## ScMnFeGe2 in I-4m2
DFT-r2SCAN results
cell volume (10 atoms): 157.3 Å³

## V<sub>6</sub>W in P-1
DFT-r2SCAN results
cell volume: 95.76 Å³
number of formula units Z: 1

## AuGa in Pnma
DFT-HSE06 results
remark: doubtful: it relaxed to a cell whose proportions differ from the given one's by over 8%
cell volume: 142.2 Å³
number of formula units Z: 4

## LiBiO<sub>2</sub> in C2/c
PET-OMAD-S (machine-learned potential) results
cell volume (16 atoms): 241.0 Å³

## MgZn<sub>3</sub>Te<sub>2</sub>SSe in Amm2
SevenNet-l3i5 (machine-learned potential) results
cell volume (16 atoms): 424.6 Å³

## Ba2N in R-3m
DFT (LDA) results
cell volume (hexagonal axes, 9 atoms): 278.4 Å³

## Zr<sub>4</sub>S<sub>2</sub>Se<sub>5</sub>Te in P3m1
r2SCAN+D3(BJ) results
remark: doubtful
cell volume: 305.1 Å³
number of formula units Z: 1

## Ti2CuPdAl2 in C2/m
HISS results
remark: doubtful
cell volume: 182.3 Å³
number of atoms in the cell: 12

## discandium carbide in P-3m1
DFT (LDA) results
cell volume (Z = 1): 50.96 Å³
volume per atom: 16.99 Å³

## CaMg<sub>2</sub>NSb in P4/mmm
DFT-r2SCAN results
cell volume (5 atoms): 92.99 Å³
volume per atom: 18.60 Å³

## Lu5ScZn5Si in Cmm2
DFT-PBEsol results
cell volume (24 atoms): 469.4 Å³

## rock-salt scandium monoselenide in Fm-3m
SevenNet-0 (machine-learned potential) results
cell volume: 164.4 Å³
number of formula units Z: 4

## RuFe<sub>2</sub>ZnC in P4/mmm
mBEEF results
cell volume (5 atoms): 57.53 Å³

## Rb2AlCrF6 in Fm-3m
r2SCAN+U results
cell volume: 594.0 Å³
number of formula units Z: 4

## Nb<sub>4</sub>WSe<sub>10</sub> in R3m
r2SCAN+rVV10 results
cell volume (hexagonal axes, Z = 3): 993.1 Å³
volume per atom: 22.07 Å³

## HfPo in P63/mmc
HISS results
cell volume (Z = 2): 101.5 Å³

## ThMnSi in Pnma
DFT-r2SCAN results
cell volume: 246.7 Å³
number of formula units Z: 4

## In<sub>3</sub>Al<sub>2</sub>N<sub>3</sub>P<sub>2</sub> in Cm
DFT-r2SCAN results
cell volume: 334.1 Å³
number of atoms in the cell: 20

## Sc<sub>5</sub>Mo<sub>2</sub> in C2/m
DFT-r2SCAN results
cell volume (14 atoms): 291.3 Å³

## 3C-silicon carbide
non-SCC DFTB (tight binding) results
cell volume: 84.27 Å³
number of formula units Z: 4

## SnNi$_2$Tb in Fm$\bar{3}$m, #225
DFT-r2SCAN results
cell volume: 267.7 Å³
number of formula units Z: 4

## TlSrPOS<sub>3</sub> in Pnma
DFT-r2SCAN results
cell volume (28 atoms): 698.3 Å³

## Sb3Al3N2As4 in P3m1
DFT-PBEsol results
cell volume: 267.8 Å³
number of atoms in the cell: 12

## Ca2SnO4 in Pbam
DFT-PBEsol results
cell volume: 181.1 Å³
number of atoms in the cell: 14

## TaSi in Cmmm
optB88-vdW results
cell volume: 63.89 Å³
number of formula units Z: 2

## FeRhPdGa in F-43m
DFT (LDA) results
cell volume (16 atoms): 209.2 Å³

## cubic sodium thiophosphate
DFT-PBEsol results
cell volume (Z = 2): 332.3 Å³

## LiZnAuSn in F-43m
DFT-PBEsol results
cell volume: 274.4 Å³
number of formula units Z: 4

## titanium trisulfide in P2<sub>1</sub>/m
optB86b-vdW results
cell volume: 147.1 Å³
number of formula units Z: 2

## La<sub>2</sub>YScO<sub>6</sub> in P-6m2
DFT-PBEsol results
cell volume (10 atoms): 192.7 Å³

## Ta<sub>3</sub>ReRu in P4/mmm
DFT-r2SCAN results
cell volume: 163.7 Å³
number of atoms in the cell: 10

## SrCd<sub>2</sub>Sb<sub>2</sub> in P-3m1
DFT-HSE06 results
cell volume (5 atoms): 153.2 Å³
volume per atom: 30.64 Å³